Simulation summary

| Crystal | Space group | System | Theory | Remark | Result |
|---|---|---|---|---|---|
| CsSrIrH6 | #216 | - | r²SCAN | - | volume 15.2 Å³/atom |
| SrAl2Sb2O7 | #155 | - | HSE | - | calculated band gap 4.38 eV |
| AlSbF6 | #148 | - | r²SCAN | - | net magnetic moment 0.00 μB/atom |
| TaVGeC | #186 | - | r²SCAN | - | calculated band gap 0.00 eV |
| K2Mg2Te3 | I-4m2 | - | r2SCAN+rVV10 | - | formation energy -1.11 eV/atom |
| Ca2Mn2AsF5 | I4mm | - | r2SCAN+U | - | largest atomic moment 4.00 μB; magnetisation 0.00 T; lead of parallel spins over the best other order -140 meV per magnetic atom |
| FeI2 | P-3m1 | sheet, 3 layers | rVV10 | - | cleavage energy 0.31 J/m2 |
| BaZnBr4 | #88 | - | r2SCAN+rVV10 | - | density 4.51 g/cm³; energy above competing phases 18 meV/atom; cohesive energy 3.41 eV/atom |
| ordered Na0.5Li0.5BO2 | #14 | compare: mixture | GGA-PBEsol | - | volume in PBEsol 9.90 Å³ per atom; formation energy in PBEsol -2.334 eV per atom |
| Hf2ZrNbN4 | #119 | - | GGA-PBEsol | without LO-TO splitting | highest zone-center phonon frequency 552 cm-1 |
| B2 CoAl | Pm-3m | at 5 GPa | r²SCAN | - | electron-phonon coupling constant λ 0.054; electrons' mean free path at 300 K 90.80 nm |
| Pu3Rh9Pb2B4 | P6/mmm | - | GGA-PBE | - | density 12.32 g/cm³; energy above competing phases 2 meV/atom; cohesive energy 5.63 eV/atom; states at Fermi level 1.75 per eV per atom |